Calculated properties

Na2Ag2US4 [C2/m]; r²SCAN; other spins edge below the valence band top: 1.02 eV; other spins edge above the conduction band bottom: 0.61 eV
YbSc3(BO3)4 [P-1]; r²SCAN; other spins edge below the valence band top: 0.30 eV; other spins edge above the conduction band bottom: 3.52 eV
Cs₂Rb₃PuO₆ [C2/m]; r2SCAN+U; other spins edge below the valence band top: 0.01 eV; other spins edge above the conduction band bottom: 0.26 eV
Rb₃ThNp₃Se₈ [C2/m]; r2SCAN+rVV10; other spins edge below the valence band top: 1.60 eV; other spins edge above the conduction band bottom: 0.30 eV
ScAm₂TaO₇ [Imma]; r²SCAN; other spins edge below the valence band top: 2.17 eV; other spins edge above the conduction band bottom: 1.61 eV
UAm₃O₇ [Cmcm]; r2SCAN+U; other spins edge below the valence band top: 2.68 eV; other spins edge above the conduction band bottom: 1.15 eV
Mo₃SCl₇ [P3m1]; r2SCAN+U+rVV10; other spins edge below the valence band top: 0.39 eV; other spins edge above the conduction band bottom: 0.02 eV
V₄O₅(PO₄)₂ [P1]; r2SCAN+U; other spins edge below the valence band top: 1.38 eV; other spins edge above the conduction band bottom: 0.88 eV